First-principles data

With r2SCAN+rVV10, we obtain for C24H34Cl2N4NiO4P2S4 [P-1] a principal EFG component V_zz at the Cl site of 34.6 ×10²¹ V/m², an asymmetry parameter of the electric field gradient at Cl of 0.12, a size of the Cl NMR quadrupolar coupling C_Q of 68.4 MHz and a highest-frequency Cl NQR line of 34.3 MHz.